- SbI2 (I4/mmm): PBE+D3 unit cell volume 203.6 Å³, number of atoms in the cell 6
- Ti2ClF5 (Amm2): r2SCAN+rVV10 unit cell volume 265.4 Å³, number of formula units Z 2
- Rb6MgO4 (P63mc): r2SCAN volume of the conventional unit cell (22 atoms) 472.3 Å³
- In2Ga2AsSb3 (Pm): r2SCAN volume of the conventional unit cell 242.2 Å³, number of atoms in the cell 8, volume per atom 30.28 Å³
- TaTiMn (Imma): PBEsol unit cell volume (Z = 4) 174.2 Å³
- Ba2Mn4PbGe3 (Amm2): r2SCAN (remark: doubtful: it relaxed to a cell whose proportions differ from the given one's by over 8%) volume of the conventional unit cell (20 atoms) 492.1 Å³
- InScSi2O7 (C2): PBE unit cell volume (Z = 2) 267.1 Å³
- AlBN2 (P-4m2): PET-OMAD-S (machine-learned potential) cell volume 32.26 Å³, number of formula units Z 1, volume per atom 8.065 Å³